Calculated properties

Y2IrCu3 (R-3m, rhombohedral) by PET-OMat-S (machine-learned potential) -> unit cell volume (hexagonal axes, 18 atoms) 306.9 Å³, volume per atom 17.05 Å³
Sc4PAsBiSb (P2/m, monoclinic) by PET-OMat-S (machine-learned potential) -> unit cell volume 182.5 Å³, number of atoms in the cell 8
Na2GeO3 (Cmc2_1, orthorhombic) by DFT (PBEsol) -> unit-cell volume 333.9 Å³, number of formula units Z 4, volume per atom 13.91 Å³
Zr2GeO6 (Immm, orthorhombic) by DFT (PBEsol) -> unit cell volume (Z = 2) 185.7 Å³
Hg3(SO4)S2 (Cmc2_1, orthorhombic) by r²SCAN+rVV10 -> unit-cell volume 720.4 Å³, number of formula units Z 4, volume per atom 18.01 Å³
LiBa2AgP2 (P-6m2, hexagonal) by LC-ωPBE -> cell volume V (6 atoms) 151.2 Å³, volume per atom 25.19 Å³
LiNiB (P2_1/c, monoclinic) by DFT (r2SCAN) -> unit-cell volume (Z = 4) 125.6 Å³, volume per atom 10.47 Å³
Fr3YF6 (I4/m) by PET-MAD-S 1.6+D3(BJ) (machine-learned potential) -> unit cell volume 507.4 Å³, number of atoms in the cell 20
SnGe2O6 (C2, monoclinic) by DFT (PBE) -> cell volume V (18 atoms) 281.5 Å³
Y2O2BrI (P4mm, tetragonal) by rVV10 -> cell volume V 134.3 Å³, number of formula units Z 1
Y3RhPt2Sn3 (P-62m) by DFT (r2SCAN) -> cell volume V 192.2 Å³, number of formula units Z 1, volume per atom 21.36 Å³
ZrWO5 (P2_1/c, monoclinic) by r²SCAN+rVV10 -> cell volume V 339.1 Å³, number of formula units Z 4, volume per atom 12.11 Å³
BaRh2GeAs (Fmm2, orthorhombic) by PET-OMAD-S (machine-learned potential) -> unit cell volume 415.6 Å³, number of atoms in the cell 20, volume per atom 20.78 Å³
Ca3As2 (P6_3/mmc, hexagonal) by PET-OMat-S+D3(BJ) (machine-learned potential) -> unit cell volume (10 atoms) 320.0 Å³
CsPbI3 (R-3c, rhombohedral) by DFT (PBEsol) -> volume of the unit cell (hexagonal axes) 1417 Å³, number of atoms in the cell 30, volume per atom 47.25 Å³
BaPdIn (C2/m, monoclinic) by PET-OMat-S (machine-learned potential) -> conventional cell volume (Z = 4) 366.3 Å³
Sr2AuN (R-3m, rhombohedral) by hybrid DFT (HSE06) -> unit cell volume (hexagonal axes, Z = 3) 294.9 Å³, volume per atom 24.57 Å³
TiPdNiAl (F-43m, cubic) by DFT-LDA -> unit cell volume 212.8 Å³, number of atoms in the cell 16
K2Fe6O7 (Pnnm) by PBE+U -> unit cell volume (30 atoms) 429.9 Å³, volume per atom 14.33 Å³
K3Cu4Se4 (P2/m) by DFT (PBE) -> unit-cell volume 273.2 Å³, number of atoms in the cell 11, volume per atom 24.84 Å³
Li2HfO3 (C2/c, monoclinic) by MACE-MPA-0 (machine-learned potential) -> volume of the unit cell 243.6 Å³, number of formula units Z 4, volume per atom 10.15 Å³
AlN (Fm-3m) by MEAM (force field) -> unit cell volume 68.48 Å³, number of atoms in the cell 8
LiBi3O4Br2 (Amm2) by r²SCAN+rVV10 -> unit cell volume (Z = 2) 375.4 Å³
Ti2CdN (P-3m1, trigonal) by DFT (r2SCAN) -> unit cell volume (8 atoms) 114.2 Å³
Co4In3Sn2Sb (P3m1, trigonal) by PET-OMat-S (machine-learned potential) -> conventional cell volume (10 atoms) 190.2 Å³
Sn3As4 (P6_3/m, hexagonal) by DFT-LDA -> cell volume (Z = 2) 428.2 Å³
Co2CrO5 (C2/c) by r²SCAN+U -> volume of the conventional unit cell (Z = 4) 289.9 Å³
ZrNbN2 (P-6, hexagonal) by DFT (r2SCAN) -> unit-cell volume 147.3 Å³, number of formula units Z 3, volume per atom 12.28 Å³
CoSb6S2 (P-62m, hexagonal) by DFT (PBEsol) -> unit cell volume 201.7 Å³, number of formula units Z 1, volume per atom 22.41 Å³
V2Au (C2/m) by SevenNet-0 (machine-learned potential) -> conventional cell volume 178.4 Å³, number of formula units Z 4, volume per atom 14.87 Å³
Hf3TiN4 (Pm-3m, cubic) by PET-OMAD-S (machine-learned potential) -> unit cell volume 87.22 Å³, number of formula units Z 1, volume per atom 10.90 Å³
Lu2YPt (Pnma, orthorhombic) by BEEF-vdW -> unit cell volume (Z = 4) 424.5 Å³